DFT-r2SCAN gives ScAm₂TaO₆ in P2₁/c a conventional cell volume (20 atoms) of 261.2 Å³.
MACE-MPA-0+D3(BJ) (machine-learned potential) predicts that ScAlO₃ in Cm has a unit-cell volume of 210.6 Å³, a number of formula units Z of 4 and a volume per atom of 10.53 Å³.
MACE-MPA-0 (machine-learned potential) predicts that TaMn₂Fe₂Cd in C2 has a volume of the unit cell of 162.4 Å³ and a number of atoms in the cell of 12.
PET-MAD-S 1.6 (machine-learned potential) gives MgPd₅Ag₂ in I4/mmm a conventional cell volume (16 atoms) of 250.1 Å³.